Calculated properties

Crystal	Space group	Functional	Result
FeMo	Pm-3m	revPBE	unit cell volume (Z = 1) 27.95 Å³
TaNb2O5	P-1	r2SCAN	unit-cell volume 1034 Å³; number of atoms in the cell 80
In4AlN3P2	R3m	revPBE	cell volume (hexagonal axes) 577.1 Å³; number of atoms in the cell 30
Pb2ZrSnO6	R3m	PW91	unit cell volume (hexagonal axes, 30 atoms) 442.7 Å³; volume per atom 14.76 Å³
HfAu4Hg	C2/m	GAM	volume of the unit cell 237.6 Å³; number of atoms in the cell 12; volume per atom 19.80 Å³
Au3Cd	I4/mmm	BEEF-vdW	unit-cell volume (8 atoms) 154.1 Å³
Hg2As3P	C2	r2SCAN	conventional cell volume 304.6 Å³; number of formula units Z 2
TaNbW4Mo10	P4/mmm	HSE06	volume of the unit cell 252.1 Å³; number of atoms in the cell 16
CdHg4S3Te2	Cm	SG4	volume of the unit cell 574.0 Å³; number of atoms in the cell 20
CdICl	P21/m	r2SCAN+rVV10	unit cell volume (6 atoms) 189.1 Å³
Mo6GeSi	Pm-3	PBEsol	unit cell volume 116.6 Å³; number of atoms in the cell 8; volume per atom 14.57 Å³
Nb2Pd3Se8	Pbam	r2SCAN+rVV10	cell volume 580.6 Å³; number of atoms in the cell 26
Sc8C2N2Se3S	C2/m	r2SCAN	cell volume V 500.7 Å³; number of atoms in the cell 32; volume per atom 15.65 Å³
NaSiB	P63/mmc	r2SCAN	unit cell volume (Z = 2) 95.58 Å³
Ba2InAsO6	P4/mmm	PET-OMat-S (machine-learned potential)	volume of the conventional unit cell 143.0 Å³; number of formula units Z 1
Co4BP3	Pm	r2SCAN	volume of the unit cell 83.44 Å³; number of atoms in the cell 8; volume per atom 10.43 Å³
Ca2Sc2O5	Ima2	PBE	unit cell volume 499.4 Å³; number of formula units Z 4
CuZnO2	P-4m2	PBEsol	unit cell volume 45.83 Å³; number of formula units Z 1; volume per atom 11.46 Å³
Cs2MgHgF6	P-3m1	r2SCAN+rVV10	unit cell volume 193.4 Å³; number of formula units Z 1; volume per atom 19.34 Å³
GaAl6P4As3	R3m	r2SCAN	cell volume (hexagonal axes, Z = 3) 902.4 Å³
Pd2TeSe3	Pc	rev-vdW-DF2	volume of the unit cell 256.6 Å³; number of formula units Z 2; volume per atom 21.38 Å³
CeRh3	Pm-3m	SCAN	conventional cell volume (4 atoms) 64.76 Å³; volume per atom 16.19 Å³
TiNb2Ru2N5	P3m1	r2SCAN+SOC	cell volume (Z = 1) 104.9 Å³
cobaltite (CoAsS)	-	PBEsol	volume of the unit cell (Z = 4) 166.2 Å³; volume per atom 13.85 Å³